Calculated properties

r2SCAN meta-GGA run on Ti2TaSi2 (space group P4/mbm) finished: volume-normalised absorption cross-section of a small spherical particle in water over 400–700 nm = 14 μm²/μm³, volume-normalised absorption cross-section of a small spherical particle in water over 700–1350 nm = 5.1 μm²/μm³
r2SCAN meta-GGA run on Ba5In5Si (space group P-6m2) finished: volume-normalised absorption cross-section of a small spherical particle in water over 400–700 nm = 17 μm²/μm³, volume-normalised absorption cross-section of a small spherical particle in water over 700–1350 nm = 4.5 μm²/μm³
r2SCAN meta-GGA run on Pd6AuZn (space group C2/m) finished: volume-normalised absorption cross-section of a small spherical particle in water over 400–700 nm = 18 μm²/μm³, volume-normalised absorption cross-section of a small spherical particle in water over 700–1350 nm = 3.9 μm²/μm³
r2SCAN meta-GGA run on Mg4Ni5Sb4 (space group R3m) finished: volume-normalised absorption cross-section of a small spherical particle in water over 400–700 nm = 12 μm²/μm³, volume-normalised absorption cross-section of a small spherical particle in water over 700–1350 nm = 15 μm²/μm³
r2SCAN meta-GGA run on Sc2Ni3Ge (space group P6_3/mmc) finished: volume-normalised absorption cross-section of a small spherical particle in water over 400–700 nm = 16 μm²/μm³, volume-normalised absorption cross-section of a small spherical particle in water over 700–1350 nm = 4.4 μm²/μm³
r2SCAN meta-GGA run on TiPd2CuAu (space group P21/m) finished: volume-normalised absorption cross-section of a small spherical particle in water over 400–700 nm = 9.1 μm²/μm³, volume-normalised absorption cross-section of a small spherical particle in water over 700–1350 nm = 3.7 μm²/μm³
r2SCAN meta-GGA run on Co2HfIn (space group P4/mmm) finished: volume-normalised absorption cross-section of a small spherical particle in water over 400–700 nm = 11 μm²/μm³, volume-normalised absorption cross-section of a small spherical particle in water over 700–1350 nm = 4.5 μm²/μm³
r2SCAN meta-GGA run on Ta2Nb3W3 (space group Immm) finished: volume-normalised absorption cross-section of a small spherical particle in water over 400–700 nm = 12 μm²/μm³, volume-normalised absorption cross-section of a small spherical particle in water over 700–1350 nm = 4.7 μm²/μm³
r2SCAN meta-GGA run on LiPd2Al4 (space group R-3m) finished: volume-normalised absorption cross-section of a small spherical particle in water over 400–700 nm = 30 μm²/μm³, volume-normalised absorption cross-section of a small spherical particle in water over 700–1350 nm = 1.5 μm²/μm³
r2SCAN meta-GGA run on Ba2PdPt3Zn4 (space group P-4m2) finished: volume-normalised absorption cross-section of a small spherical particle in water over 400–700 nm = 21 μm²/μm³, volume-normalised absorption cross-section of a small spherical particle in water over 700–1350 nm = 5.4 μm²/μm³
r2SCAN meta-GGA run on Ca3Pd12Bi (space group P4/mmm) finished: volume-normalised absorption cross-section of a small spherical particle in water over 400–700 nm = 17 μm²/μm³, volume-normalised absorption cross-section of a small spherical particle in water over 700–1350 nm = 5.3 μm²/μm³
r2SCAN meta-GGA run on TiNb (space group P4/nmm) finished: volume-normalised absorption cross-section of a small spherical particle in water over 400–700 nm = 16 μm²/μm³, volume-normalised absorption cross-section of a small spherical particle in water over 700–1350 nm = 3.8 μm²/μm³